At the r²SCAN level, tetragonal MgLa3 in No. 139 shows a 5d orbital population per La atom (occupied states) of 2.5, a mean energy of the filled lanthanum 5d states measured from the Fermi level of -0.87 eV, a 4f orbital population per La atom (occupied states) of 0.1 and a mean energy of the filled lanthanum 4f states measured from the Fermi level of -0.58 eV.

According to r2SCAN+SOC, MoNi4Pt5 in P4/mmm has a MAE density of 1.29 MJ/m³ and a MCA energy of 0.27 meV per magnetic atom.

According to r²SCAN, rhombohedral PdRh2Co in No. 160 has a largest sphere-integrated spin magnetic moment of 2.23 Bohr magnetons.

At the PET-OMat-S (machine-learned potential) level, In2PdNi in P4/mmm (+6.75% shear strain between [001] and [100]) shows an energy difference ΔE with respect to the unstrained lattice of 12.63 meV per atom and a shear stress σs of 3.583 GPa.

At the HSE06 level, monoclinic C10H12CdO8 in No. 15 shows a calculated minimum direct energy gap of 4.56 eV and a calculated band gap including spin-orbit coupling of 4.56 eV.

According to r²SCAN, HfZr2Zn2 in P4/mbm has a total magnetic moment per atom of 0.18 Bohr magnetons per atom.

At the r²SCAN level, monoclinic SnPd4Sc in No. 12 shows a N(EF) with SOC of 0.44 per eV per atom.

At the r²SCAN level, orthorhombic CaBaGeO4 in No. 62 shows a total magnetic moment per atom of 0.00 Bohr magnetons per atom.

At the HSE06 level, iron substituting for dysprosium in Dy2O3 in P-3m1 (remark: 4f levels left out) shows an E(3-/2-) - E_VBM of 5.42 eV and an E_CBM - E(3-/2-) of 0.33 eV.

According to r2SCAN+rVV10, orthorhombic TiCu2RbCsO4 in No. 46 has a heat of formation of -1.86 eV/atom.

At the HSE06 level, the V_Sc defect in rhombohedral InScO3 in No. 148 shows an E(2+/3+) - E_VBM of 0.99 eV, an E_CBM - E(2+/3+) of 3.88 eV, an E(+/2+) - E_VBM of 1.06 eV, an E_CBM - E(+/2+) of 3.82 eV, an E(-/+) - E_VBM of 1.67 eV and an E_CBM - E(-/+) of 3.21 eV.

According to r2SCAN+rVV10, CaCO3·6H2O in C2/c has an effective mass of electrons of 0.59 m_0.

According to r2SCAN+U shifted to the HSE06 gap, K3V2Br2F5 in I4/mmm has a n(0) of 1.62, a high-frequency dielectric constant of 2.63, a refractive index n (λ = 589 nm) of 1.64, a double refraction at long wavelengths of 0.053, a Δn(589 nm) of 0.059 and a Vd of 50.

According to r²SCAN, rhombohedral MnV3Nb2 in No. 166 has a size of the V NMR quadrupolar coupling CQ of 0.878 MHz, a highest ν_NQR(V) of 0.185 MHz, an EFG tensor eigenvalue Vzz for Mn of -0.96 ×10²¹ V/m², a quadrupole asymmetry parameter for manganese of 0.07, a size of the Mn NMR quadrupolar coupling CQ of 7.68 MHz and a highest ν_NQR(Mn) of 2.30 MHz.

According to r2SCAN+rVV10, orthorhombic AgRbH2Cl4 in No. 23 has a c-axis hole mass mh,c of 4.6 m_0, an effective mass of holes in the b direction of 6.0 m_0 and a hole mass along the a-axis of 7.3 m_0.

According to r2SCAN+D3(BJ), monoclinic CoTaTe2 in No. 14 has a minimum distance from Co to its nearest neighbors of 2.457 Å and a maximum first-shell Co–neighbour separation r_max of 2.913 Å.